Pd5Co3Ni2 (Cmmm) / MACE-MPA-0 (machine-learned potential) / unit-cell volume: 267.4 Å³ / number of formula units Z: 2 / volume per atom: 13.37 Å³
Hf3TaAl2C2 (P3m1) / r2SCAN / unit-cell volume (8 atoms): 127.0 Å³
Pt$_9$TiHf$_2$ (P$\bar{3}$m1, No. 164) / r2SCAN+rVV10 / unit-cell volume (12 atoms): 187.1 Å³
CrSeCl (F$\bar{4}$3m, No. 216) / PBE / unit-cell volume (Z = 16): 1089 Å³ / volume per atom: 22.69 Å³
Al$_4$CoY (Cmcm, No. 63) / PBEsol / unit-cell volume (24 atoms): 402.8 Å³
Rb2GaScO4 (P2/m) / r2SCAN+D3(BJ) / unit-cell volume: 109.8 Å³ / number of atoms in the cell: 8 / volume per atom: 13.72 Å³
Al$_2$Ir$_2$Fe$_2$MnTi (Fmm2, No. 42) / PBEsol / unit-cell volume: 810.0 Å³ / number of atoms in the cell: 64
Ni$_2$AgIO$_6$ (R3, No. 146) / HSE06 (remark: not the ground state) / unit-cell volume (hexagonal axes, 30 atoms): 348.5 Å³ / volume per atom: 11.62 Å³
GaAl3N4 (Pmn21) / r2SCAN / unit-cell volume (16 atoms): 170.3 Å³
GaCr$_3$C (Cmcm, No. 63) / MACE-MPA-0 (machine-learned potential) / unit-cell volume: 224.6 Å³ / number of formula units Z: 4
matlockite PbClF / r2SCAN+rVV10 / unit-cell volume: 120.1 Å³ / number of formula units Z: 2
Y2PdCdSn4 (P4/mmm) / PET-OMat-S (machine-learned potential) / unit-cell volume (Z = 1): 190.3 Å³
Na4Ga3Ge (Pmm2) / r2SCAN (remark: doubtful: it relaxed to a cell whose proportions differ from the given one's by over 8%) / unit-cell volume (8 atoms): 210.8 Å³ / volume per atom: 26.35 Å³
M'-YTaO4 (P2/c) / r2SCAN+rVV10 / unit-cell volume (Z = 2): 146.0 Å³ / volume per atom: 12.17 Å³
Cu$_3$Li$_8$Sb$_4$ (P$\bar{4}$3m, No. 215) / PBE / unit-cell volume: 252.3 Å³ / number of formula units Z: 1 / volume per atom: 16.82 Å³
CdMgS$_2$ (I$\bar{4}$2d, No. 122) / LDA / unit-cell volume: 364.2 Å³ / number of formula units Z: 4 / volume per atom: 22.76 Å³
In$_8$N$_4$P$_2$SbAs (Cm, No. 8) / PBEsol / unit-cell volume (32 atoms): 677.3 Å³ / volume per atom: 21.17 Å³
Fe$_2$Pt$_5$Ni (I4/mmm, No. 139) / BEEF-vdW / unit-cell volume (Z = 2): 234.2 Å³
Sn$_3$Ti$_2$S$_{10}$ (C2/m, No. 12) / PBE+D3(BJ) / unit-cell volume: 627.8 Å³ / number of formula units Z: 2
Cd$_2$PbSTe$_2$ (P3m1, No. 156) / PBEsol+SOC / unit-cell volume: 195.0 Å³ / number of atoms in the cell: 6
GaZnVTi (F$\bar{4}$3m, No. 216) / r2SCAN / unit-cell volume (Z = 4): 245.4 Å³
chalcopyrite AlGaAs$_2$ (I$\bar{4}$2d, No. 122) / PBEsol / unit-cell volume: 365.3 Å³ / number of formula units Z: 4
FeNb$_2$ (P4/mmm, No. 123) / r2SCAN / unit-cell volume: 95.34 Å³ / number of atoms in the cell: 6
AgScSe$_2$ (P3m1, No. 156) / MS-PBEl / unit-cell volume (Z = 1): 96.91 Å³
RhNaK$_2$F$_6$ (Fm$\bar{3}$m, No. 225) / PBEsol / unit-cell volume (40 atoms): 582.2 Å³
YbZn₂Sb₂ (#164) / r2SCAN+rVV10 / unit-cell volume (Z = 1): 122.8 Å³ / volume per atom: 24.55 Å³
ScNaCs$_2$H$_6$ (Fm$\bar{3}$m, No. 225) / HSE06 / unit-cell volume: 733.3 Å³ / number of atoms in the cell: 40
Cu$_2$S$_3$ (Fdd2, No. 43) / r2SCAN+rVV10 / unit-cell volume: 726.4 Å³ / number of atoms in the cell: 40
AlB$_5$N$_6$ (P3m1, No. 156) / r2SCAN / unit-cell volume: 79.63 Å³ / number of formula units Z: 1
Zr$_3$HfO$_8$ (I$\bar{4}$2m, No. 121) / r2SCAN / unit-cell volume (24 atoms): 270.0 Å³
AlPtNi (Pnma, No. 62) / PBEsol / unit-cell volume (Z = 4): 154.7 Å³ / volume per atom: 12.89 Å³
K$_2$Se (Pnma, No. 62) / r2SCAN+rVV10 / unit-cell volume: 398.3 Å³ / number of formula units Z: 4 / volume per atom: 33.19 Å³